DFT results

## calcium lanthanum phosphide (CaLa₂P) (space group #166)
r2SCAN+rVV10 results
density of states at the Fermi level: 0.39 per eV per atom